monoclinic SrMnInCl5 (space group C2/c); r2SCAN+U+rVV10; electron mass (at 15° from the normal to the ab plane): 1.0 m_e; electron mass (at 15° from a): 2.2 m_e; electron mass (along b): 7.0 m_e
monoclinic AgCdInSe3 (space group Cm); r2SCAN+rVV10; electron mass (along b): 0.055 m_e; electron mass (at 19° from c): 0.082 m_e; electron mass (at 19° from the normal to the bc plane): 0.085 m_e
triclinic LiMnP4O12 (space group P1); r2SCAN+U; electron mass (along [110]): 3.2 m_e
monoclinic Ti4O7 (space group C2/m); r2SCAN+U; electron mass (at 3° from the normal to the bc plane): 1.9 m_e; electron mass (at 3° from c): 4.0 m_e; electron mass (along b): 7.4 m_e
monoclinic Na3TlY2O6 (space group C2/m); r2SCAN; electron mass (at 3° from the normal to the ab plane): 0.69 m_e; electron mass (across that direction): 0.50 m_e
hexagonal InTa7O19 (space group P-6c2); r2SCAN; electron mass (in the ab plane): 1.2 m_e; electron mass (along c): 6.5 m_e
Na2TlRhO4 (space group P2/m); r2SCAN; electron mass (at 8° from a): 0.53 m_e; electron mass (along b): 0.62 m_e; electron mass (at 8° from the normal to the ab plane): 0.73 m_e
tetragonal Rb4VS4 (space group P42/nmc); r2SCAN+rVV10; electron mass (in the ab plane): 6.0 m_e
LiBaScCl6 (space group P-31c); r2SCAN+rVV10; electron mass (in the ab plane): 17 m_e; electron mass (along c): 15 m_e
tetragonal ordered BaZr0.5Ti0.5N2 (space group P4mm); r2SCAN; electron mass (in the ab plane): 0.24 m_e
AlVCl6 (space group C2/c); r2SCAN+U+rVV10; electron mass (along b): 8.5 m_e; electron mass (at 4° from the normal to the bc plane): 20 m_e
tetragonal ZnFeGeO4 (space group P4122); r2SCAN+U; electron mass (in the ab plane): 0.31 m_e; electron mass (along c): 0.32 m_e